Task: estimate the r2SCAN result for the In-Si pair (In_Zn–Si_Zn) in zinc oxide.
Answer: ΔE relative to the closest pair (lowest found, q = +3, d = 4.56 Å) -0.27 eV